We ran optB88-vdW on trifluoroarsine (AsF3) (Ama2, no. 40) and found that its unit cell volume (Z = 4) is 264.4 Å³ and its volume per atom is 16.53 Å³.

We ran PET-OMat-S (machine-learned potential) on Al1 N3 Y2 (Immm, no. 71) and found that its unit cell volume (Z = 2) is 154.4 Å³.